formula & symmetry & theory & remark & enthalpy of mixing ΔH$_{mix}$ from the Pm$\bar{3}$n end members Cr$_3$Si and Cr$_3$Sn [meV/atom] \\
\hline
Cr$_{12}$Sn$_3$Si & Fm$\bar{3}$ & OFR2 & doubtful: it includes the strain energy of another functional's geometry & 1.974 \\